Simulation summary

1. KHf2S4 (space group P2/m): r²SCAN+rVV10 Bader volume averaged over K sites 21.2 Å3, Bader volume averaged over Hf sites 12.5 Å3, Bader volume averaged over S sites 29.4 Å3